Calculated properties

Formula; Space group; Method; Result
C15 LuFe2; Fd-3m, cubic; optB88-vdW; "cell volume V 356.9 Å³; number of atoms in the cell 24"
W6AgSe8; R-3; SevenNet-l3i5 (machine-learned potential); "volume of the conventional unit cell (hexagonal axes) 974.9 Å³; number of formula units Z 3; volume per atom 21.66 Å³"